Computed values

At the DFT (r2SCAN) level, ScCuZn2 (F-43m) shows an energy above hull (E_hull) of 31 meV atom⁻¹, a cohesive energy per atom of 3.02 eV/atom, a DOS at the Fermi level of 0.36 per eV per atom, an unrenormalized Sommerfeld coefficient γ_0 of 3.40 mJ/(mol K²) and a density of 6.65 g/cc.